Calculated properties

Calculations on Nb2PtAu [I4/mmm] with DFT-r2SCAN yield a volume-normalized absorption cross section of a small nanosphere in water (400–700 nm) of 15 μm²/μm³ and a volume-normalized absorption cross section of a small nanosphere in water (700–1350 nm) of 4.0 μm²/μm³.
With DFT-r2SCAN, we obtain for TbIr2B2 [Fddd] a volume-normalized absorption cross section of a small nanosphere in water (400–700 nm) of 12 μm²/μm³ and a volume-normalized absorption cross section of a small nanosphere in water (700–1350 nm) of 11 μm²/μm³.
With DFT-r2SCAN, we obtain for Y4TaN5 [I4] a volume-normalized absorption cross section of a small nanosphere in water (400–700 nm) of 19 μm²/μm³ and a volume-normalized absorption cross section of a small nanosphere in water (700–1350 nm) of 23 μm²/μm³.
With DFT-r2SCAN, we obtain for Y2PS [R-3m] a volume-normalized absorption cross section of a small nanosphere in water (400–700 nm) of 8.5 μm²/μm³ and a volume-normalized absorption cross section of a small nanosphere in water (700–1350 nm) of 33 μm²/μm³.
With DFT-r2SCAN, we obtain for Ba2Ga3Si [P-6m2] a volume-normalized absorption cross section of a small nanosphere in water (400–700 nm) of 14 μm²/μm³ and a volume-normalized absorption cross section of a small nanosphere in water (700–1350 nm) of 8.1 μm²/μm³.
With DFT-r2SCAN, we obtain for CaLaIn2 [P4/mmm] a volume-normalized absorption cross section of a small nanosphere in water (400–700 nm) of 20 μm²/μm³ and a volume-normalized absorption cross section of a small nanosphere in water (700–1350 nm) of 5.1 μm²/μm³.
With DFT-r2SCAN, we obtain for Ta6Mo5Zn [Immm] a volume-normalized absorption cross section of a small nanosphere in water (400–700 nm) of 11 μm²/μm³ and a volume-normalized absorption cross section of a small nanosphere in water (700–1350 nm) of 3.9 μm²/μm³.
With DFT-r2SCAN, we obtain for In4GaSn4 [P2/m] a volume-normalized absorption cross section of a small nanosphere in water (400–700 nm) of 4.5 μm²/μm³ and a volume-normalized absorption cross section of a small nanosphere in water (700–1350 nm) of 1.5 μm²/μm³.
With DFT-r2SCAN, we obtain for Hf8AgZn3 [P4/mmm] a volume-normalized absorption cross section of a small nanosphere in water (400–700 nm) of 11 μm²/μm³ and a volume-normalized absorption cross section of a small nanosphere in water (700–1350 nm) of 5.2 μm²/μm³.
Calculations on Y2Ag3 [Fdd2] with DFT-r2SCAN yield a volume-normalized absorption cross section of a small nanosphere in water (400–700 nm) of 35 μm²/μm³ and a volume-normalized absorption cross section of a small nanosphere in water (700–1350 nm) of 4.4 μm²/μm³.
Calculations on SrRh6P4 [P-6m2] with DFT-r2SCAN yield a volume-normalized absorption cross section of a small nanosphere in water (400–700 nm) of 12 μm²/μm³ and a volume-normalized absorption cross section of a small nanosphere in water (700–1350 nm) of 5.1 μm²/μm³.
Calculations on Ca2As [I4/mmm] with r2SCAN+rVV10 yield a volume-normalized absorption cross section of a small nanosphere in water (400–700 nm) of 5.6 μm²/μm³ and a volume-normalized absorption cross section of a small nanosphere in water (700–1350 nm) of 2.6 μm²/μm³.